First-principles data

With LDA, we obtain for UPb2 (space group Cmmm) (remark: doubtful: it includes the strain energy of another functional's geometry) an energy of formation of 0.31 eV per atom.

Calculations on GaBr₂I (space group C2/m) (at 1 GPa) with rVV10 yield a lowest optical phonon at the zone centre (negative if imaginary) of 18.13 cm⁻¹.